Compound	Space group	System	Theory	Result
Co1 Ir2 Ni1	-	(100)-oriented film, around 7 angstroms thick, outermost cobalt swapped out for ruthenium	r2SCAN meta-GGA	N(E) within ~0.2 eV of EF 1.071 states/eV per atom; spin polarization P close to the Fermi level -18.39 %; largest atomic spin magnetic moment 1.918 Bohr magnetons
Cd1 Cl2 Eu1 H2 O2	P3m1, trigonal	-	HSE06 hybrid DFT	calculated smallest direct gap 0.67 eV
Ag1 Hf2 N1	Cmcm, orthorhombic	-	r2SCAN meta-GGA	atomic volume 15.7 Å³/atom
In5 Ir1 Sc1(102) surface	P4/mmm, tetragonal	-	r2SCAN meta-GGA	γ_surf 0.86 J/m^2